formula  symmetry  method  result
triclinic C₁₁H₁₁CdNO₅  P1̄  r2SCAN+rVV10  elastic constant C44 13.9 GPa; elastic constant C55 21.8 GPa; elastic constant C66 6.5 GPa; elastic constant C14 1.3 GPa; elastic constant C15 -15.4 GPa; elastic constant C16 -3.6 GPa
monoclinic strontium lanthanum silver telluride (Sr₂LaAgTe₄)  P2/m  r2SCAN+rVV10  elastic constant C44 25.7 GPa; elastic constant C55 25.5 GPa; elastic constant C66 14.9 GPa; elastic constant C15 -7.3 GPa; elastic constant C25 6.2 GPa; elastic constant C35 -1.0 GPa
Ni3RhPd  P-1  r²SCAN  elastic constant C11 353 GPa; elastic constant C12 136 GPa; elastic constant C13 153 GPa; elastic constant C22 358 GPa; elastic constant C23 137 GPa; elastic constant C33 349 GPa
monoclinic Th(C₂O₄)₂·4H₂O  C2/c  r2SCAN+rVV10  elastic constant C44 12.0 GPa; elastic constant C55 35.9 GPa; elastic constant C66 13.0 GPa; elastic constant C15 7.5 GPa; elastic constant C25 -3.6 GPa; elastic constant C35 11.2 GPa
hexagonal intermetallic Mg₃PdPt₂Ga₃  P6̄2m  r²SCAN  elastic constant C11 188 GPa; elastic constant C12 95.2 GPa; elastic constant C13 93.4 GPa; elastic constant C33 85.6 GPa; elastic constant C44 58.5 GPa
Cd3ZnO4  Pmn21  r²SCAN  elastic constant C11 151 GPa; elastic constant C12 111 GPa; elastic constant C13 99.2 GPa; elastic constant C22 152 GPa; elastic constant C23 99.9 GPa; elastic constant C33 131 GPa
Pb3TiO5  P21  r²SCAN  elastic constant C46 0.9 GPa
triclinic Cr₄OF₁₁  P1  r2SCAN+U  elastic constant C11 103 GPa; elastic constant C12 60.2 GPa; elastic constant C13 -27.5 GPa; elastic constant C22 148 GPa; elastic constant C23 -1.4 GPa; elastic constant C33 188 GPa
monoclinic yttrium hafnium nitride (Y₂Hf₂N₃)  C2/m  r²SCAN  elastic constant C11 281 GPa; elastic constant C12 85.7 GPa; elastic constant C13 112 GPa; elastic constant C22 320 GPa; elastic constant C23 83.2 GPa; elastic constant C33 365 GPa
Eu4OBr6  P63mc  r2SCAN+rVV10  elastic constant C11 62.7 GPa; elastic constant C12 29.5 GPa; elastic constant C13 25.4 GPa; elastic constant C33 56.5 GPa; elastic constant C44 14.0 GPa
cubic intermetallic WRu₃  Pm3̄m  r²SCAN  elastic constant C11 487 GPa; elastic constant C12 258 GPa; elastic constant C44 241 GPa
orthorhombic tantalum niobium boride (Ta₂Nb₃B₆)  Cmmm  r²SCAN  elastic constant C11 579 GPa; elastic constant C12 131 GPa; elastic constant C13 178 GPa; elastic constant C22 583 GPa; elastic constant C23 166 GPa; elastic constant C33 502 GPa
monoclinic Nb₂Si₂O₁₂S  Cc  r²SCAN  elastic constant C11 190 GPa; elastic constant C12 89.3 GPa; elastic constant C13 60.9 GPa; elastic constant C22 184 GPa; elastic constant C23 58.4 GPa; elastic constant C33 57.9 GPa
monoclinic calcium pyrophosphate  C2/m  r²SCAN  elastic constant C44 63.9 GPa; elastic constant C55 66.5 GPa; elastic constant C66 39.8 GPa; elastic constant C15 -20.6 GPa; elastic constant C25 28.7 GPa; elastic constant C35 7.6 GPa
K3Ir2O6  R-3  r²SCAN  elastic constant C11 81.9 GPa; elastic constant C12 37.3 GPa; elastic constant C13 27.7 GPa; elastic constant C33 221 GPa; elastic constant C44 14.4 GPa; elastic constant C14 5.6 GPa
rhombohedral ZnY₈Te₄S₃  R3̄m  r2SCAN+rVV10  elastic constant C11 125 GPa; elastic constant C12 40.2 GPa; elastic constant C13 54.2 GPa; elastic constant C33 118 GPa; elastic constant C44 57.0 GPa; elastic constant C14 -23.6 GPa
tetragonal intermetallic Ta₂Al  I4₁/amd  r²SCAN  elastic constant C11 211 GPa; elastic constant C12 192 GPa; elastic constant C13 132 GPa; elastic constant C33 283 GPa; elastic constant C44 105 GPa; elastic constant C66 162 GPa
monoclinic intermetallic Ba₃SrAg₄  Pm  r²SCAN  elastic constant C44 14.0 GPa; elastic constant C55 12.4 GPa; elastic constant C66 15.7 GPa; elastic constant C15 0.2 GPa; elastic constant C25 0.2 GPa; elastic constant C35 -0.8 GPa
rhombohedral Ni₂MnTi₃P₆O₂₄  R3  r2SCAN+U  elastic constant C11 235 GPa; elastic constant C12 110 GPa; elastic constant C13 85.2 GPa; elastic constant C33 187 GPa; elastic constant C44 53.1 GPa; elastic constant C14 -1.5 GPa
ZnSn2Se4  C2  r2SCAN+rVV10 and r2SCAN  elastic constant C44 10.1 GPa; elastic constant C55 12.2 GPa; elastic constant C66 21.0 GPa; elastic constant C15 2.0 GPa; elastic constant C25 -2.6 GPa; elastic constant C35 1.1 GPa
monoclinic CsLi₂S₃H₃  P2₁/m  r²SCAN  elastic constant C46 2.6 GPa
tetragonal intermetallic ScCuAu  I4mm  r²SCAN  elastic constant C11 152 GPa; elastic constant C12 108 GPa; elastic constant C13 92.8 GPa; elastic constant C33 226 GPa; elastic constant C44 48.1 GPa; elastic constant C66 94.3 GPa
Y4RhPt3  Pmm2  r²SCAN  elastic constant C11 127 GPa; elastic constant C12 101 GPa; elastic constant C13 67.4 GPa; elastic constant C22 137 GPa; elastic constant C23 110 GPa; elastic constant C33 165 GPa
Ta2Se3  P21/m  r²SCAN  elastic constant C46 17.7 GPa
orthorhombic intermetallic La₄CoPd₃  Pmm2  r²SCAN  elastic constant C44 28.2 GPa; elastic constant C55 15.9 GPa; elastic constant C66 24.0 GPa
triclinic WYSrBaO₆  P1̄  r2SCAN+U  elastic constant C11 230 GPa; elastic constant C12 119 GPa; elastic constant C13 83.2 GPa; elastic constant C22 227 GPa; elastic constant C23 102 GPa; elastic constant C33 242 GPa
cubic intermetallic MgTiIrAl  F4̄3m  r²SCAN  elastic constant C11 216 GPa; elastic constant C12 133 GPa; elastic constant C44 124 GPa
orthorhombic strontium zinc bismuth antimonide (Sr₂ZnBiSb)  Cmc2₁  r2SCAN+rVV10  elastic constant C44 15.8 GPa; elastic constant C55 27.7 GPa; elastic constant C66 33.2 GPa
triclinic strontium tungsten fluoride (SrWF₆)  P1̄  r2SCAN+U  elastic constant C24 3.1 GPa; elastic constant C25 -6.9 GPa; elastic constant C26 -8.3 GPa; elastic constant C34 -17.0 GPa; elastic constant C35 -8.3 GPa; elastic constant C36 -5.3 GPa
Sr2YWO6  P21/c  r2SCAN+U  elastic constant C44 59.0 GPa; elastic constant C55 69.3 GPa; elastic constant C66 89.6 GPa; elastic constant C15 -0.4 GPa; elastic constant C25 3.6 GPa; elastic constant C35 -7.1 GPa
Sc6SiAs2Se3  C2/m  r²SCAN  elastic constant C46 -7.6 GPa
monoclinic iridium indium sulfide (IrIn₄S₂)  C2/m  r2SCAN+rVV10  elastic constant C44 21.5 GPa; elastic constant C55 37.6 GPa; elastic constant C66 14.7 GPa; elastic constant C15 -3.9 GPa; elastic constant C25 -14.8 GPa; elastic constant C35 0.6 GPa